Computed values

formula  space group  theory  result
Cu5In  No. 187  optPBE-vdW  cell volume V 86.62 Å³; number of formula units Z 1
C8H6Te2  No. 14  r2SCAN+D3(BJ)  cell volume V (Z = 2) 429.4 Å³; volume per atom 13.42 Å³
Ba4InGa3Bi4  No. 156  PET-MAD-S 1.6 (machine-learned potential)  unit cell volume 419.2 Å³; number of formula units Z 1; volume per atom 34.93 Å³
AlN  No. 225  DFT-LDA  unit cell volume 64.54 Å³; number of formula units Z 4
ZnPbSi4N2  No. 187  optB88-vdW  volume of the conventional unit cell 135.4 Å³; number of formula units Z 1; volume per atom 16.92 Å³
Mn3InB  No. 221  r2SCAN meta-GGA  unit cell volume 71.65 Å³; number of formula units Z 1
Ti4RuAg  No. 123  r2SCAN+D3(BJ)-ATM  cell volume V 96.22 Å³; number of formula units Z 1
Zn2Mo3O8  P63mc  r2SCAN+D3  cell volume (26 atoms) 282.9 Å³; volume per atom 10.88 Å³
ScGa2RhO6  No. 164  r2SCAN meta-GGA  unit cell volume (Z = 1) 107.3 Å³
RhIn  No. 166  optB88-vdW  volume of the conventional unit cell (hexagonal axes, 6 atoms) 103.6 Å³; volume per atom 17.27 Å³
Cd2TeSe  No. 115  PET-MAD-S 1.6 (machine-learned potential)  unit-cell volume 128.0 Å³; number of atoms in the cell 4; volume per atom 32.01 Å³
Sc3SnO  No. 221  DFT-LDA  unit-cell volume (Z = 1) 81.91 Å³
Mg2Ga2O2Se3  No. 164  PBEsol+D3(BJ)  unit-cell volume 159.3 Å³; number of formula units Z 1; volume per atom 17.70 Å³
ScNiAl2  No. 63  r2SCAN meta-GGA  unit cell volume 252.3 Å³; number of atoms in the cell 16
N6S5  No. 15  r2SCAN meta-GGA  unit cell volume 740.1 Å³; number of formula units Z 4; volume per atom 16.82 Å³
PuSi  Pnma  r2SCAN meta-GGA  unit cell volume (Z = 4) 177.2 Å³
Ba2LaIrO6  No. 225  DFT (PBE)  cell volume 646.8 Å³; number of atoms in the cell 40
Ta3AsTe3  No. 176  DFT (PBEsol)  cell volume (14 atoms) 323.4 Å³; volume per atom 23.10 Å³
CaBeF4  I41/amd  r2SCAN meta-GGA  cell volume 287.5 Å³; number of atoms in the cell 24
Heusler NbCo2Al  -  r2SCAN meta-GGA  volume of the conventional unit cell (16 atoms) 208.7 Å³
TbPtGe  No. 44  DFT (PBE)  volume of the unit cell (12 atoms) 238.8 Å³
C15 LaCo2  -  r2SCAN meta-GGA  cell volume 394.4 Å³; number of formula units Z 8
NaBiO2  C2/c  HSE06 hybrid DFT  cell volume V (Z = 4) 253.4 Å³
Al3Ni2  No. 166  SevenNet-l3i5 (machine-learned potential)  volume of the conventional unit cell (hexagonal axes, Z = 3) 204.3 Å³